DFT (r2SCAN) gives 3C-SrIrO3 a gravimetric heat capacity (T = 300 K) of 0.322 kJ/(kg K) and an electronic contribution to the heat capacity of 1.5 J/(mol K).
DFT (r2SCAN) gives Ca2Pd3ZnGe4 (P-4m2) an energy above the convex hull of 43 meV/atom, an atomisation energy per atom of 3.96 eV atom⁻¹, an electronic DOS g(EF) of 0.41 per eV per atom, an unrenormalized Sommerfeld coefficient γ0 of 9.7 mJ/(mol K²) and a calculated density of 6.67 g/cm^3.